[r²SCAN+rVV10 and r²SCAN] strontium yttrium silver selenide SrYAgSe₃ (Cmcm): position of the strongest Raman peak = 185 1/cm, area % of the strongest Raman peak = 30, scattering efficiency per unit path length and solid angle of the strongest Raman peak = 450 ×10⁻⁹ per cm per sr, total Raman scattering efficiency = 1500 ×10⁻⁹ per cm per sr, average electronic dielectric constant = 6.63
[DFT-r2SCAN] langasite-type Ba₃Ga₃TaSi₂O₁₄: position of the strongest Raman peak = 509 1/cm, area % of the strongest Raman peak = 19, scattering efficiency per unit path length and solid angle of the strongest Raman peak = 37 ×10⁻⁹ per cm per sr, total Raman scattering efficiency = 200 ×10⁻⁹ per cm per sr, average electronic dielectric constant = 3.31
[DFT-r2SCAN] SrZn2F6 (P-31m): position of the strongest Raman peak = 450 1/cm, area % of the strongest Raman peak = 45, scattering efficiency per unit path length and solid angle of the strongest Raman peak = 10 ×10⁻⁹ per cm per sr, total Raman scattering efficiency = 23 ×10⁻⁹ per cm per sr, average electronic dielectric constant = 2.18
[DFT-r2SCAN] 2H delafossite AgAlO₂: position of the strongest Raman peak = 712 1/cm, area % of the strongest Raman peak = 94, scattering efficiency per unit path length and solid angle of the strongest Raman peak = 530 ×10⁻⁹ per cm per sr, total Raman scattering efficiency = 560 ×10⁻⁹ per cm per sr, average electronic dielectric constant = 5.31
[DFT-r2SCAN] CuAlS2 (P-4m2): position of the strongest Raman peak = 342 1/cm, area % of the strongest Raman peak = 50, scattering efficiency per unit path length and solid angle of the strongest Raman peak = 760 ×10⁻⁹ per cm per sr, total Raman scattering efficiency = 1500 ×10⁻⁹ per cm per sr, average electronic dielectric constant = 5.94
[DFT-r2SCAN] Pb3O4 (P42/mbc): position of the strongest Raman peak = 121 1/cm, area % of the strongest Raman peak = 35, scattering efficiency per unit path length and solid angle of the strongest Raman peak = 810 ×10⁻⁹ per cm per sr, total Raman scattering efficiency = 2300 ×10⁻⁹ per cm per sr, average electronic dielectric constant = 5.26
[r²SCAN+rVV10 and r²SCAN] Ag₃TaSe₂S₂ (Cmm2): position of the strongest Raman peak = 241 1/cm, area % of the strongest Raman peak = 17, scattering efficiency per unit path length and solid angle of the strongest Raman peak = 390 ×10⁻⁹ per cm per sr, total Raman scattering efficiency = 2400 ×10⁻⁹ per cm per sr, average electronic dielectric constant = 4.89
[r²SCAN+rVV10 and r²SCAN] ZnGa₂Te₃S (P1): position of the strongest Raman peak = 106 1/cm, area % of the strongest Raman peak = 40, scattering efficiency per unit path length and solid angle of the strongest Raman peak = 7200 ×10⁻⁹ per cm per sr, total Raman scattering efficiency = 18000 ×10⁻⁹ per cm per sr, average electronic dielectric constant = 8.31